Calculated properties

the junction between In₀.₂₅Al₀.₆₂₅Ga₀.₁₂₅N and Ga₀.₉₃₇₅In₀.₀₆₂₅N, coherently strained to (0001)-oriented GaN was studied in HSE06+SOC, where its computed energy gap of In₀.₂₅Al₀.₆₂₅Ga₀.₁₂₅N equals 3.343 eV and its computed energy gap of Ga0.9375In0.0625N equals 2.962 eV.
the junction between Al₀.₆₂₅In₀.₃₇₅N and GaN, coherently strained to (0001)-oriented ZnO was studied in HSE06+SOC, where its computed energy gap of Al0.625In0.375N equals 2.84 eV and its computed energy gap of GaN equals 3.04 eV.
the junction between SrTiO₃ and YLu₀.₇₅Al₀.₂₅O₃, coherently strained to (001)-oriented NdScO₃ was studied in a dielectric-dependent hybrid+SOC, where its computed energy gap of SrTiO₃ equals 3.332 eV and its computed energy gap of YLu0.75Al0.25O3 equals 6.266 eV.